awaruite (FeNi3) by DFT-PBEsol → unit cell volume (4 atoms) 42.43 Å³
trigonal Al3CoMgLi (space group P3m1, #156) by DFT-r2SCAN → unit cell volume 85.08 Å³, number of formula units Z 1
cubic GaInSb2 (space group F-43m, #216) by DFT-PBEsol → unit cell volume (64 atoms) 2023 Å³
orthorhombic TaCuS3 (space group Pnma, #62) by DFT-r2SCAN → unit cell volume 398.0 Å³, number of formula units Z 4
orthorhombic NiPd3Co4 (space group Immm, #71) by SevenNet-l3i5 (machine-learned potential) → unit cell volume 202.3 Å³, number of formula units Z 2, volume per atom 12.64 Å³
α-samarium metal (space group R-3m, #166) by rev-vdW-DF2 → unit cell volume (hexagonal axes) 292.4 Å³, number of atoms in the cell 9, volume per atom 32.49 Å³
rhombohedral VGaC2 (space group R3m, #160) by PET-OMat-S (machine-learned potential) → unit cell volume (hexagonal axes, Z = 3) 147.1 Å³
tetragonal SnCdAgCuS4 (space group I-4, #82) by PET-MAD-S 1.6 (machine-learned potential) → unit cell volume (Z = 2) 365.1 Å³
defect chalcopyrite cadmium gallium sulfide (space group I-4, #82) by MACE-MPA-0 (machine-learned potential) → unit cell volume 330.6 Å³, number of formula units Z 2, volume per atom 23.61 Å³
tetragonal Sr2RaF6 (space group I4/mmm, #139) by DFT-r2SCAN → unit cell volume 322.5 Å³, number of formula units Z 2
monoclinic LiSi2P3 (space group Cc, #9) by DFT-HSE06 → unit cell volume (24 atoms) 449.3 Å³
cubic Ba3AsI3 (space group P2_13, #198) by r2SCAN+rVV10 → unit cell volume (28 atoms) 1084 Å³, volume per atom 38.71 Å³